Calculations on triclinic Li2FeW2O8 in P-1 with r2SCAN+U yield a magnetic moment per formula unit of 0.00 μB. With r2SCAN+rVV10, we obtain for tetragonal RaAgO2 in P4/mmm a magnetic moment of 0.00 μB per formula unit. With r2SCAN, we obtain for tetragonal Ti2Fe2CoIrAl2 in P-4m2 a total magnetic moment of 0.00 μB/formula unit. Calculations on BaMoF6 in P-1 with r2SCAN+U yield a magnetic moment of 2.0 μB per formula unit. Calculations on orthorhombic Bi2Ni2Al2O9 in Pbam with r2SCAN (remark: another spin order may be lower) yield a magnetic moment of 2.00 μB per formula unit. Calculations on monoclinic La5NiFe4O15 in C2/m with r2SCAN+U yield a magnetic moment per formula unit of 1.0 μB. With HSE06@PBE, we obtain for ReAg2Cl6 in R-3 (remark: other calculations of this phase find no net moment) a total magnetic moment of 3.00 μB per formula unit. With r2SCAN, we obtain for Fe3CoRh2Si2 in P-4m2 a total magnetic moment per formula unit of 11.00 μB. Calculations on rhombohedral Li4Fe3CoS8 in R-3m with vdW-DF-C09 (remark: another spin order may be lower) yield a total magnetic moment per formula unit of 2.98 μB. With HISS, we obtain for orthorhombic FeCoNi6 in Cmcm (remark: doubtful: the run may have ended in a false, metastable or unconverged electronic or spin state; another spin order may be lower) a magnetic moment of 9.54 μB per formula unit. With SCAN, we obtain for L10 FePd in P4/mmm a magnetic moment of 3.49 μB per formula unit. With r2SCANh, we obtain for trigonal Sc2HfPb2N2 in P-3m1 a total spin moment of 0.00 μB per formula unit. With r2SCAN, we obtain for tetragonal SrMgC4 in P42/nnm a total magnetic moment of 0.00 μB/formula unit. Calculations on monoclinic Rh3Te4 in C2/m with r2SCAN+rVV10 yield a magnetic moment of 0.00 μB per formula unit. With LDA, we obtain for Sc4Fe3CoRh4 in P2/m (remark: another spin order may be lower) a total spin moment of 7.44 μB/formula unit. Calculations on tetragonal Gd2ZnSb4 in P-4m2 with r2SCAN yield a net moment per formula unit of 0.00 μB. With r2SCAN, we obtain for hexagonal AgTaS2 in P63mc a net magnetic moment of 0.00 μB/formula unit. Calculations on SbSeBr in R3m with r2SCAN+rVV10 yield a total spin moment of 0.00 μB per formula unit. Calculations on hexagonal FeIn2Ga2O6N in P63mc with r2SCAN+U yield a magnetic moment of 0.00 μB/formula unit. With HSE06, we obtain for tetragonal Cu6SnWS8 in P-4m2 a net moment of 0.00 μB/formula unit. With HSE06, we obtain for orthorhombic NiSbO2 in C2221 (remark: other calculations of this phase find no net moment) a total magnetization per formula unit of 1.02 μB. Calculations on Heusler TiCo2Al in Fm-3m with PBEsol yield a magnetic moment of 0.96 μB/formula unit. Calculations on monoclinic RbGeBr3 in Cc with r2SCAN+rVV10 yield a magnetic moment of 0.00 μB per formula unit. Calculations on orthorhombic Bi4O5Se in Cmme with r2SCAN+rVV10 yield a magnetic moment of 0.00 μB/formula unit.